Fe₃NNi (Pm3̄m, No. 221) / r2SCAN meta-GGA / density 7.47 g/cm³ / energy above competing phases 54 meV/atom / cohesive energy 4.74 eV/atom / states at Fermi level 0.73 per eV per atom
AlB2-type molybdenum diboride / GGA-PBEsol / lowest optical phonon at the zone centre (negative if imaginary) 294.8 cm⁻¹
AlAu₂Ti (Fm3̄m, No. 225), on the lattice of ScAu2Al / WC / density of states within about 0.2 eV of the Fermi level 0.611 states/eV per atom
hcp Cd (P63/mmc), -0.8% uniaxial strain along [0001] / PET-OMat-S (machine-learned potential) (remark: doubtful: it relaxed to a cell whose proportions differ from the given one's by over 8%) / lowest optical phonon at the zone centre (negative if imaginary) 39.43 cm⁻¹
rocksalt manganese mononitride (Fm3̄m, No. 225), double counting: following, kelvin: 600 / PBEsol+DMFT at 600 K / magnetic ions' share of the states at the poorer edge of the gap by DMFT, taken as 0 if there is no gap or a wide band sets it 0.0 %
CrO₄Sc (I4₁/amd, No. 141) / r2SCAN meta-GGA / density 3.85 g/cm³ / cohesive energy 5.84 eV/atom / states at Fermi level 0.39 per eV per atom
BABF (BaAl(BO₃)F₂) (P6̄2c, No. 190) / r2SCAN meta-GGA / energy of formation -3.45 eV/atom
ThMgAs2 (R-3m) / r2SCAN meta-GGA / volume 24.8 Å³/atom